{"formula": "Pd3In", "sg": "Pm-3m", "case": "+3.6% biaxial strain in the (110) plane", "xc": "GW (G₀W₀@PBEsol)", "mean density of states in a window of roughly ±0.2 eV centred on E_F [states/eV per atom]": 0.885, "average electron speed at the Fermi level [10⁵ m/s]": 3.373}
{"formula": "trigonal AgMn2Cl6", "sg": "P-31m, trigonal", "xc": "r²SCAN", "mean Mn spin magnetic moment including the spin polarization it induces [μ_B]": 4.49}
{"formula": "monoclinic Hf6C2ON3", "sg": "C2/m, monoclinic", "xc": "r²SCAN", "volume per atom [Å³ per atom]": 12.0}
{"formula": "Zr2Ti3VO2", "sg": "Imm2", "xc": "GGA-PBEsol", "formation energy per atom [eV/atom]": -1.42}
{"formula": "CrRhPt2", "sg": "I4/mmm", "xc": "r²SCAN", "real part of the dielectric constant at a wavelength of 633 nm": -14, "absorptive part ε_2 of the complex permittivity for 633 nm light": 26}
{"formula": "a-Hf0.6P0.4O2.2 in contact with GaN", "xc": "r²SCAN with hybrid band edges", "remark": "a learned potential made the glass; this method failed a lab check: barrier for electrons", "conduction band offset E_c(Hf0.6P0.4O2.2) − E_c(GaN) [eV]": 2.877}
{"formula": "tetragonal LaY(AsO4)2", "sg": "I-4, tetragonal", "xc": "r²SCAN", "r²SCAN energy gap without spin-orbit interaction [eV]": 4.89}
{"formula": "MgZnO2", "sg": "R-3m", "case": "Al on Zn's site", "xc": "r²SCAN with HSE06 band edges", "E_CBM - E(0/+1) [eV]": 0.02}
{"formula": "tetragonal Ca2CuAu3Sn4", "sg": "P-4m2, tetragonal", "xc": "r²SCAN", "density of electronic states at ε_F [per eV per atom]": 0.35}
{"formula": "Hf2Si on Si(001), with segregated Sn", "xc": "r²SCAN with HSE06 band edges", "remark": "this method failed its lab check", "n-type Schottky barrier height [eV]": 0.33, "p-type Schottky barrier height [eV]": 0.79}
{"formula": "orthorhombic CaPd5As2", "sg": "Immm, orthorhombic", "xc": "r²SCAN", "elastic modulus c11 [GPa]": 143, "elastic modulus c12 [GPa]": 86.4, "elastic modulus c13 [GPa]": 93.9, "elastic modulus c22 [GPa]": 236, "elastic modulus c23 [GPa]": 104, "elastic modulus c33 [GPa]": 158}
{"formula": "orthorhombic Er2HfS5", "sg": "Pnma, orthorhombic", "case": "chlorine-for-sulfur substitution (Cl(S)), site 8d at 0.1 0.04 0.66, in the growth that favours it most", "xc": "r²SCAN with HSE06 band edges", "formation energy ΔE_f with the Fermi level at the center of the bandgap [eV]": -0.09}
{"formula": "triclinic CsRe(H3PO4)(HPO4)2", "sg": "P-1, triclinic", "xc": "r²SCAN shifted to the HSE06 gap", "direct absorption edge (α = 1 μm⁻¹) [eV]": 3.34, "calculated onset–gap separation (E_onset − E_gap) [eV]": 0.00, "direct absorption edge (α = 10 μm⁻¹) [eV]": 3.34, "absorption coefficient at 589 nm from direct transitions [per μm]": 0.00, "ideal solar cell efficiency for a 0.5 μm thick absorber with direct absorption only [%]": 0.5}
{"formula": "orthorhombic ordered Ir2Si0.5Ge0.5", "sg": "Pmn2_1, orthorhombic", "case": "on the lattice of Co4SiGe", "xc": "HSE", "calculated E_gap [eV]": 0.00}
{"formula": "Cs2RbFe(CN)6", "sg": "P21/c", "case": "(10-1) surface, ending in N over C, N and N, from the bulk band edges", "xc": "r²SCAN", "surface electron affinity (EA) [eV]": 5.87}
{"formula": "tetragonal Ge2C3", "sg": "I-4m2, tetragonal", "xc": "GGA-PBEsol", "remark": "without LO-TO splitting", "highest-frequency Γ mode without LO–TO splitting [cm⁻¹]": 957}